Ba2NiGa7 (P-4m2) | r²SCAN | enthalpy of formation: -0.43 eV/atom
Sr2Ag6ZnGa (C2/m) | r²SCAN | minimum Ag–Ga interatomic distance: 2.61 angstrom | minimum Ag–Zn interatomic distance: 2.61 angstrom | minimum Sr–Ag interatomic distance: 3.30 angstrom
Cu2InBSe4 (I-4) | r2SCAN, at 300 K with vibrations | vibrationally corrected r²SCAN volume at room temperature: 20.83 A^3/atom
MgPo(BO3)2 (R-3) | r²SCAN | B quadrupolar coupling constant CQ (absolute value): 2.67 MHz | highest nuclear quadrupole resonance frequency of boron: 1.33 MHz | principal component of the electric field gradient at the polonium site: -6.80 ×10²¹ V/m² | electric field gradient asymmetry η at the polonium nucleus: 0.00 | principal component of the electric field gradient at the oxygen site: -7.03 ×10²¹ V/m² | electric field gradient asymmetry η at the oxygen nucleus: 0.70
Zr3RhAl3 (Cmcm) | r²SCAN | unscreened Drude plasma energy: 3.66 eV | smallest principal value of unscreened ħω_p: 2.31 eV | lowest bulk plasmon energy: 16.72 eV | Q_LSP (−ε′/ε″) at 633 nm: 0.00 | total solar absorptance of an opaque surface: 44 % | visible light transmittance of a 10 nm film: 28 %
Rb3YSc2Se6 (C2/m) | r2SCAN+rVV10 shifted to the HSE06 gap | static index of refraction (electronic only): 2.34 | electronic dielectric constant: 5.48 | 589 nm refractive index: 2.52 | long-wavelength Δn: 0.132 | birefringence at 589 nm: 0.198 | E_onset (direct absorption, α = 1/μm): 3.20 eV
CaPuO2(SeO3)2 (P-1) | r2SCAN+U | E above hull: 50 meV per atom | ρ: 5.11 g cm⁻³
LaCu3Sb2 (P-3m1) | GGA-PBEsol | calculated band gap Eg: 0.00 eV
Pt2CoAl3 (P4/mmm), +0.75% [110] uniaxial strain | HSE06 | minimum optical phonon frequency ω_min at the Γ point (imaginary modes negative): 49.83 cm^-1
PdO2 (palladium dioxide) (R-3m), absolute temperature 300 K | r2SCAN+rVV10 | 3rd-order/2nd-order force ratio in percent for thermal displacements with classical statistics: 12 | percent 4-phonon contribution to τ⁻¹ of heat-carrying phonons: 6 | 100 × κC/(κP + κC): 0.00
O-Hf-Si-N glass (18.2 at.% Hf, 18.2 at.% Si and 18.2 at.% N, balance O), O-site F, averaged over sites | HSE06 (remark: this method failed its lab check in oxides; a learned potential made the glass) | E(0/1-) - E_VBM: 3.37 eV | E_CBM - E(0/1-): 1.01 eV | E(1+/1-) - E_VBM: 3.54 eV | E_CBM - E(1+/1-): 0.85 eV
Sc2O3 (Ia-3), K migration by the interstitial mechanism, bixbyite, charge +1 | r²SCAN | ΔEm for 3D migration: 2.00 eV
Al2Sn(BO3)2F2 (I41/amd), Sn-site In | r2SCAN with HSE06 band edges | no. of unpaired e⁻ (charge +1): 0.00 | no. of unpaired e⁻ (charge 0): 1 | no. of unpaired e⁻ (charge -1): 0.00
Cu2GaAlSe2S2 (C2) | r²SCAN | elastic stiffness constant C46: -0.9 GPa
SrFeF4 (C2/c) | r2SCAN+U | depth of the other spin channel's band edge below the valence band maximum: 1.88 eV | energy of the other spin channel's band edge above the conduction band minimum: 0.03 eV
Nb3Pd4Si4 (Immm) | r²SCAN | enthalpy of formation: -0.58 eV/atom